PBE predicts that Ta2ReOs in Fm-3m has a conventional cell volume of 260.5 Å³ and a number of formula units Z of 4. LDA predicts that MgGeZn$_{2}$O$_{4}$ in P3m1, No. 156 has a conventional cell volume of 97.64 Å³ and a number of atoms in the cell of 8. r²SCAN gives TaSi$_{4}$C$_{4}$Sn in P3m1, No. 156 a conventional cell volume of 129.1 Å³ and a number of atoms in the cell of 10. r²SCAN gives IrPS in P2$_{1}$/c, No. 14 a conventional cell volume (12 atoms) of 187.8 Å³. PBEsol predicts that ordered Hf$_{0.5}$Zr$_{0.5}$O$_{2}$ in Pc, No. 7 has a conventional cell volume of 137.5 Å³, a number of atoms in the cell of 12 and a volume per atom of 11.46 Å³. r2SCAN+D3(BJ)-ATM gives ordered Ba$_{0.5}$Sr$_{0.5}$TiO$_{3}$ in Fm-3m, No. 225 a conventional cell volume of 490.7 Å³, a number of atoms in the cell of 40 and a volume per atom of 12.27 Å³. r2SCAN+rVV10 gives CaAgSb in P4/nmm, No. 129 a conventional cell volume of 150.0 Å³, a number of formula units Z of 2 and a volume per atom of 25.00 Å³. r²SCAN predicts that Ba$_{2}$BC$_{2}$N$_{2}$(CN) in P2$_{1}$/m, No. 11 has a conventional cell volume of 335.7 Å³ and a number of atoms in the cell of 18. r²SCAN predicts that MnZrGeN$_{3}$ in Pm, No. 6 has a conventional cell volume (72 atoms) of 859.7 Å³. vdW-DF3-opt2 gives V$_{5}$Si$_{3}$ in I4/mcm, No. 140 a conventional cell volume (32 atoms) of 411.2 Å³. PET-MAD-S 1.6 (machine-learned potential) gives Mo$_{3}$PtS$_{4}$Te$_{4}$ in R3m, No. 160 a conventional cell volume (hexagonal axes) of 803.3 Å³, a number of atoms in the cell of 36 and a volume per atom of 22.31 Å³. r2SCAN+U+rVV10 predicts that Fe$_{2}$Br$_{5}$F in C2/c, No. 15 has a conventional cell volume of 833.0 Å³, a number of atoms in the cell of 32 and a volume per atom of 26.03 Å³. r2SCAN+rVV10 predicts that CaRhAg in Imma, No. 74 has a conventional cell volume of 228.6 Å³, a number of formula units Z of 4 and a volume per atom of 19.05 Å³. r²SCAN predicts that NaAgHfF6 in P-6 has a conventional cell volume of 106.7 Å³ and a number of formula units Z of 1. r²SCAN predicts that CdHg$_{3}$SeS$_{3}$ in R3m, No. 160 has a conventional cell volume (hexagonal axes) of 643.9 Å³, a number of formula units Z of 3 and a volume per atom of 26.83 Å³. PBE gives CsGeF$_{5}$ in Fmm2, No. 42 a conventional cell volume (Z = 4) of 968.2 Å³. HSE06 predicts that BeP2 in I41/a has a conventional cell volume (60 atoms) of 939.6 Å³. PBE+U predicts that VFeSb in F-43m has a conventional cell volume of 194.1 Å³ and a number of atoms in the cell of 12. r2SCAN+rVV10 predicts that TaNi$_{2}$Se$_{2}$S in P2$_{1}$/m, No. 11 has a conventional cell volume (12 atoms) of 222.7 Å³ and a volume per atom of 18.56 Å³. LDA predicts that Sn$_{3}$Se$_{2}$S$_{4}$ in P-1, No. 2 has a conventional cell volume (Z = 1) of 205.5 Å³ and a volume per atom of 22.83 Å³. r2SCAN+rVV10 gives Cu$_{2}$MnV$_{3}$S$_{8}$ in R-3m, No. 166 a conventional cell volume (hexagonal axes, 42 atoms) of 709.8 Å³. r2SCAN+U gives KCeCu$_{2}$Cl$_{8}$ in P-1, No. 2 a conventional cell volume (12 atoms) of 346.0 Å³. HISS predicts that MgPdZn$_{2}$ in P4/mmm, No. 123 has a conventional cell volume of 60.96 Å³ and a number of formula units Z of 1. MACE-MPA-0 (machine-learned potential) gives Sc$_{4}$Ni$_{3}$Sn in C2/m, No. 12 a conventional cell volume of 281.2 Å³ and a number of formula units Z of 2. PET-MAD-S 1.6 (machine-learned potential) gives In$_{6}$Ga$_{2}$PNAs$_{6}$ in P1, No. 1 a conventional cell volume (Z = 1) of 396.2 Å³. r²SCAN predicts that Ba$_{2}$LaPd$_{9}$ in R-3m, No. 166 has a conventional cell volume (hexagonal axes, Z = 3) of 717.5 Å³. PBEsol predicts that cubic Ag$_{2}$O has a conventional cell volume of 104.0 Å³ and a number of atoms in the cell of 6. vdW-DF gives LaLuO$_{3}$ in I4/mcm, No. 140 a conventional cell volume of 309.9 Å³, a number of atoms in the cell of 20 and a volume per atom of 15.50 Å³. r²SCAN predicts that Ti2Te in C2/m has a conventional cell volume (Z = 8) of 493.6 Å³. PET-MAD-S 1.6 (machine-learned potential) predicts that TlGaTe$_{2}$ in I4/mcm, No. 140 has a conventional cell volume of 507.3 Å³, a number of atoms in the cell of 16 and a volume per atom of 31.70 Å³. r²SCAN predicts that Ti$_{5}$N$_{4}$ in I4/m, No. 87 has a conventional cell volume of 188.8 Å³ and a number of formula units Z of 2. r²SCAN predicts that In$_{6}$P$_{3}$AsSb$_{2}$ in P3m1, No. 156 has a conventional cell volume (Z = 1) of 350.6 Å³ and a volume per atom of 29.21 Å³.